[r2SCAN+rVV10] triclinic HfZrO₄(001)/Ta(100) interface (remark: this method missed its lab check): out-of-plane static permittivity of the film's bulk crystal = 15.5, surface-normal component of the film material's bulk electronic dielectric tensor = 4.53